Computed values

According to DFT-r2SCAN, AgFO₂ (C222₁) has a distance to the next valence band of its spin of 0.01 eV.

At the r2SCAN+U level, O₄WY (Cmmm) shows a distance to the next valence band of its spin of 0.00 eV.

According to r2SCAN+U, AgCuCr2O4 (P-6m2) has a distance to the next valence band of its spin of 0.00 eV.

At the r2SCAN+rVV10 level, AuBr₄Pu (C2/c) shows a distance to the next valence band of its spin of 0.00 eV.

According to r2SCAN+U, F₁₀Mn₃ (P1̄) has a distance to the next valence band of its spin of 1.37 eV.

According to r2SCAN+U, orthorhombic perovskite CaCrO₃ has a distance to the next valence band of its spin of 0.00 eV.

At the r2SCAN+rVV10 level, C₁₄H₂₄FeKN₈ (I4/m) shows a distance to the next valence band of its spin of 0.00 eV and a distance to the valence top of the other spin of 0.58 eV.

According to DFT-r2SCAN, Cu₃DyO₈Pb₂Sr₂ (P4/mmm) has a distance to the next valence band of its spin of 0.00 eV.

According to DFT-r2SCAN, Ag₅F₇ (P1̄) has a distance to the next valence band of its spin of 0.03 eV.

At the DFT-r2SCAN level, CaGdCuSe2S (Cmcm) shows a distance to the next valence band of its spin of 0.00 eV.

At the r2SCAN+U+rVV10 level, PbMnSn2Cl8 (P-1) shows a distance to the next valence band of its spin of 0.08 eV.

According to r2SCAN+rVV10, CdCs₂Np₂Se₆ (C2/m) has a distance to the next valence band of its spin of 0.04 eV.

According to DFT-r2SCAN, Ba2CuWO6 (I4/mmm) has a distance to the next valence band of its spin of 0.25 eV.

According to DFT-r2SCAN, BrCe₂S₅Sb (P2₁/c) has a distance to the next valence band of its spin of 0.00 eV and a distance to the valence top of the other spin of 1.13 eV.

At the r2SCAN+U level, Cl₈Co₃Na₂ (R3̄m) shows a distance to the next valence band of its spin of 0.04 eV.

According to r2SCAN+U, CoF₄Mg (I4̄2m) has a distance to the next valence band of its spin of 0.01 eV.